compound, symmetry, theory, remark, result
SrAm2(PO4)2, R-3m, HSE06, -, theoretical Eg (direct) 2.55 eV
a-Se₉₄Ga₆, -, r²SCAN+rVV10, a learned potential made the glass, mass per unit volume 4.227 g/cm3; Young's modulus 12.909 GPa; average coordination number Z 2.183; average nearest-neighbor bond length 2.372 Å; formation energy E_f -0.003 eV/atom